Calculated properties

Task: estimate the r2SCAN+U result for ZnMnAsO6 (P-31c).
Answer: vibrational contribution to the entropy at 50 K 8.1 J/(mol K), vibrational contribution to the entropy at 100 K 33.3 J/(mol K), vibrational contribution to the entropy at 200 K 95.4 J/(mol K), vibrational contribution to the entropy at 298 K 153.9 J/(mol K), vibrational contribution to the entropy at 600 K 285.3 J/(mol K) and vibrational contribution to the entropy at 1000 K 394.2 J/(mol K)

Q: What does r2SCAN, harmonic give for Mo3C2 (C2/m)?
A: The band-edge frequency ratio f_upper/f_lower of the first phononic bandgap calculated with r2SCAN (1 if no gap exists) is 1.05, the E_ZPE (r2SCAN) is 63.4 meV atom⁻¹ and the phonon entropy at 298 K calculated with r2SCAN is 106.5 J/(mol K).